InSn₂Bi in #59 by r2SCAN+rVV10 → ε1 at 633 nm -38, imaginary dielectric function ε2(633 nm) 32
NbPdCu in #187 by r2SCAN meta-GGA → ε1 at 633 nm 1.1, imaginary dielectric function ε2(633 nm) 21
CaY₄Te₅ in #87 by r2SCAN+rVV10 → ε1 at 633 nm -0.51, imaginary dielectric function ε2(633 nm) 2.3
Hf3Cu4Si2 in P-62m by r2SCAN meta-GGA → ε1 at 633 nm 9.6, imaginary dielectric function ε2(633 nm) 22